Crystal; Symmetry; Case; Theory; Remark; Effective mass of electrons [m_e]
CeO6Th2; P-3m1; -; r²SCAN; -; 11.00
Sb3GaS4Te2; Cm; -; HLE17; -; 0.53
KLiMgTe2; P3m1; -; HSE; -; 0.22
Cs2H6Pd; Fm-3m; -; r2SCAN+D3(BJ)-ATM; -; 0.95
BrCl3O4Pb4Sr2; P1; (001) plane strained biaxially by -3%; rev-vdW-DF2; -; 0.56
Mg2SeS; P-4m2; -; r²SCAN; -; 0.28
IO4PbTc; C2/m; -; r2SCAN+rVV10; -; 3.80
F6FeZr; Immm; -; r2SCAN+U; -; 5.60
C18H16CdN14O2; P-1; -; r2SCAN+rVV10; -; 3.60
C18H4I4N4S4; P-1; -; rVV10; doubtful; 1.44
C13H22O3; P21; -; r2SCAN+rVV10; -; 44.00
CoS3TiTl; P21/m; -; r²SCAN; -; 1.90
InN2Sc; P3m1; -3.6% uniaxial strain parallel to [0001]; r2SCAN+rVV10; -; 0.20
Hf4LaO14Y3; R-3m; -1.5% biaxial strain in (0001), no Poisson relaxation; vdW-DF2; -; 0.71
Ba3Ga10GeO20; C2/m; -; r²SCAN; -; 0.34
AlSc3O6; R3; -; HSE; -; 2.21